r²SCAN run on trigonal BiZrSbO₆ (P3̄1c, no. 163) finished: bulk modulus B = 142 GPa
r²SCAN+U+rVV10 run on monoclinic Co(O₂)F₂ (P2/c, no. 13) finished: slope of Eg versus pressure = -36.4 meV/GPa, computed V(dE_g/dV) = 0.71 eV, computed direct-gap volume deformation potential aV = 0.63 eV, fractional change in magnetic moment per fractional change in volume = 0.01, bulk modulus of elasticity = 19.5 GPa
GGA-PBEsol run on rhombohedral SrCa₃N₂F₂ (R3̄m, no. 166) finished: formation energy per atom = -2.04 eV per atom
r²SCAN+rVV10 with HSE06 band edges run on trigonal Ge₂As₂Se₅ (P3̄m1, no. 164), V_Se center, site 2d at 1/3 2/3 0.41, in the growth that favours it most (remark: further charges may be stable; By its imaginary polar vibration the perfect crystal would distort at 0 K, and these numbers are for the undistorted form) finished: formation energy E_f of the defect with charge +2 for a Fermi level at the top of the valence band = 0.12 eV, formation energy E_f of the defect with charge +1 for a Fermi level at the top of the valence band = 0.56 eV, formation energy E_f of the defect with charge 0 for a Fermi level at the top of the valence band = 0.54 eV
r²SCAN+U run on beta-Cu₂P₂O₇ finished: P–O nearest-neighbor distance = 1.51 angstrom, Cu–O nearest-neighbor distance = 1.92 angstrom
r²SCAN run on trigonal PbZnS₂ (P3m1, no. 156) finished: computed minimum vertical band gap = 1.834 eV
r²SCAN run on HfPd5Sn (P4/mmm) finished: Hf-5d N(EF) per eV per Hf atom = 0.17, Pd-4d N(EF) per eV per Pd atom = 0.094, Sn-5s N(EF) per eV per Sn atom = 0.063, Sn-5p N(EF) per eV per Sn atom = 0.43
r²SCAN run on rhombohedral Ba₃V₂O₈ (R3̄m, no. 166), +0.5% uniaxial strain along [1-100] finished: c = 21.32 angstrom, theoretical density = 5.144 g/cm3, ⟨dNN⟩ = 1.932 angstrom, min. V–1NN distance = 1.703 angstrom, longest center-to-vertex distance in the V coordination polyhedron = 1.722 angstrom, average strain perpendicular to the loading direction = -0.143 % [observed: unstrained Ba3V2O8 (R-3m): a = 5.78, c = 21.34 Å (single crystal, 298 K); unstrained Ba3V2O8 (hexagonal, R-3m): density = 5.14 g/cm³ (298 K)]
HSE06 with spin–orbit coupling run on Ag2Hf(BO3)2 (C2/m), holes finished: 900 K Seebeck coefficient when doped to 1e+18 carriers per cubic centimeter = 811 μV K⁻¹, 900 K Seebeck coefficient when doped to 1e+19 carriers per cubic centimeter = 613 μV K⁻¹, 900 K Seebeck coefficient when doped to 1e+20 carriers per cubic centimeter = 415 μV K⁻¹, 900 K Seebeck coefficient when doped to 1e+21 carriers per cubic centimeter = 224 μV K⁻¹
r²SCAN+rVV10 run on triclinic C₁₁H₂₀Cl₃GaN₂ (P1̄, no. 2) finished: conduction-band effective mass at 18° to the b direction = 4.1 mₑ, electron mass in a direction 10° away from the perpendicular to the b–c plane = 7.4 mₑ, effective electron mass at 13° to the c direction = 12 mₑ
PET-OMAD-S (machine-learned potential) run on Ca2ZnY (P4mm) finished: atomic volume = 30.1 Å³ per atom
HSE run on trigonal BaSrZn₆In (P3̄m1, no. 164), P-3m1 order with 100% unlike pairs (remark: doubtful: it includes the strain energy of another functional's geometry) finished: formation energy per atom = -0.19 eV per atom